Simulation summary

Within r²SCAN, cubic InIrNbLi in F-43m, No. 216 is found to have a unit cell volume (Z = 4) of 253.9 Å³. monoclinic TeSe in C2, No. 5 was studied in GGA-PBE, where its unit cell volume equals 376.3 Å³ and its number of formula units Z equals 6. Cr2AlC in C2/m was studied in MS-PBEl (remark: doubtful), where its unit cell volume equals 90.11 Å³, its number of formula units Z equals 2 and its volume per atom equals 11.26 Å³. rhombohedral CoNb3Zr in R3m, No. 160 was studied in r²SCAN, where its unit cell volume (hexagonal axes, 15 atoms) equals 255.3 Å³.